{"formula": "Np", "sg": "P4/nmm", "xc": "SevenNet-l3i5 (machine-learned potential)", "volume of the conventional unit cell [Å³]": 73.79, "number of atoms in the cell": 4}
{"formula": "Bi3GaNb12O36 (bismuth gallium niobium oxide)", "sg": "Cm", "xc": "r²SCANh", "volume of the conventional unit cell [Å³]": 1335, "number of atoms in the cell": 104}